{"formula": "UBi (uranium monobismuthide)", "sg": "#221", "xc": "r²SCAN+rVV10", "cohesive energy Ec [eV atom⁻¹]": 4.53, "electronic DOS g(EF) [per eV per atom]": 0.40, "unenhanced Sommerfeld coefficient γ [mJ/(mol K²)]": 1.86, "density [g/cc]": 13.25, "formation energy E_f calculated with spin–orbit coupling (SOC) [eV atom⁻¹]": -0.247, "measured": "UBi (Fm-3m): formation enthalpy = -73.6 kJ/mol (298 K); UBi (sodium chloride structure, Fm-3m): density = 11.52 g/cm³"}
{"formula": "Fe3CrV4O16", "sg": "#5", "xc": "a learned potential, harmonic, at constant volume, without any electrons' part, on a structure that the potential relaxed and DFT didn't", "MLIP harmonic CV(298 K) [J/(mol K)]": 437}
{"formula": "ordered Ti2Ga2.5Al0.5", "sg": "#83", "xc": "r²SCAN", "E_above_hull [meV per atom]": 8, "cohesive energy Ec [eV atom⁻¹]": 4.15, "electronic DOS g(EF) [per eV per atom]": 0.55, "unenhanced Sommerfeld coefficient γ [mJ/(mol K²)]": 6.45, "density [g/cc]": 6.10}
{"formula": "SrAgTe2S4", "sg": "#121", "xc": "r²SCAN", "E_above_hull [meV per atom]": 107, "cohesive energy Ec [eV atom⁻¹]": 3.18, "electronic DOS g(EF) [per eV per atom]": 0.23, "unenhanced Sommerfeld coefficient γ [mJ/(mol K²)]": 4.32, "density [g/cc]": 4.94, "formation energy E_f calculated with spin–orbit coupling (SOC) [eV atom⁻¹]": -0.550}